Q: What does MACE-MPA-0 (machine-learned potential) give for ZnAg₂SiS₂Te₂ (Fmm2, #42)?
A: The unit-cell volume is 828.0 Å³ and the number of formula units Z is 4.

Q: What does r2SCAN give for TiGeTe (P4/nmm, #129)?
A: The unit-cell volume (6 atoms) is 130.4 Å³.

Q: What does PET-OMat-S (machine-learned potential) give for RhRuZrZn (F4̄3m, #216)?
A: The unit-cell volume is 250.2 Å³ and the number of formula units Z is 4.

Q: What does PET-OMAD-S (machine-learned potential) give for Al₃InAs₄ (P4̄3m, #215)?
A: The unit-cell volume is 192.9 Å³ and the number of formula units Z is 1.

Task: estimate the r2SCAN+D3(BJ) result for Zn₆AuCuIr₄ (C2/m, #12).
Answer: unit-cell volume 323.1 Å³, number of formula units Z 2 and volume per atom 13.46 Å³

Q: What does r2SCAN+rVV10 give for CaGa₂S₄ (calcium gallium sulfide) (Cccm, #66)?
A: The unit-cell volume (28 atoms) is 609.0 Å³.

Task: estimate the r2SCAN result for Ba3OS2 (P-3m1).
Answer: unit-cell volume (6 atoms) 172.1 Å³ and volume per atom 28.68 Å³

Task: estimate the SevenNet-l3i5 (machine-learned potential) result for W₃V₅ (P4/mmm, #123).
Answer: unit-cell volume 114.6 Å³, number of atoms in the cell 8 and volume per atom 14.33 Å³

Task: estimate the GAM result for MnTiSb (P4/nmm, #129).
Answer: unit-cell volume (6 atoms) 101.9 Å³

Task: estimate the r2SCAN result for CdAlSbS (R3m).
Answer: unit-cell volume (hexagonal axes, Z = 3) 328.6 Å³

Task: estimate the MACE-MPA-0 (machine-learned potential) result for Ga₂NP (R3m, #160).
Answer: unit-cell volume (hexagonal axes, 12 atoms) 194.4 Å³ and volume per atom 16.20 Å³

Task: estimate the r2SCAN result for NiTa₃O₈ (Cm, #8).
Answer: unit-cell volume (24 atoms) 311.8 Å³

Q: What does r2SCAN give for Co₅O₈ (F4̄3m, #216)?
A: The unit-cell volume is 503.4 Å³ and the number of atoms in the cell is 52.

Task: estimate the PBE+U result for Li4TiCr3O8 (C2/m).
Answer: unit-cell volume 296.0 Å³ and number of atoms in the cell 32

Task: estimate the PBEsol result for PbSnTe₂ (R3̄m, #166).
Answer: unit-cell volume (hexagonal axes) 387.3 Å³, number of formula units Z 3 and volume per atom 32.27 Å³

Q: What does HSE06 give for MoNbSr₂O₆ (I4/m, #87)?
A: The unit-cell volume (20 atoms) is 258.2 Å³.

Q: What does r2SCAN give for germanium-III?
A: The unit-cell volume (12 atoms) is 251.2 Å³.

Task: estimate the r2SCAN result for CdIn₂Se₄ (cadmium indium selenide) (P4̄2m, #111).
Answer: unit-cell volume (Z = 1) 205.3 Å³

Task: estimate the MACE-MPA-0 (machine-learned potential) result for ZnHgMgS₃ (P3m1, #156).
Answer: unit-cell volume (Z = 1) 141.0 Å³

Q: What does r2SCAN+rVV10 give for Ba(IO₃)₂ (barium iodate) (P2₁/c, #14)?
A: The unit-cell volume (Z = 2) is 334.4 Å³.

Q: What does SevenNet-0 (machine-learned potential) give for SnMgO₂ (Pm, #6)?
A: The unit-cell volume (16 atoms) is 254.8 Å³.

Task: estimate the r2SCAN result for Ni₄V₄NbP₄ (I4/m, #87).
Answer: unit-cell volume (Z = 2) 313.6 Å³

Q: What does HSE06 give for WV₂Si₅Ge (C2, #5)?
A: The unit-cell volume is 234.1 Å³ and the number of atoms in the cell is 18.

Task: estimate the PBE result for Ta₂GaScO₈ (Cm, #8).
Answer: unit-cell volume 314.9 Å³ and number of formula units Z 2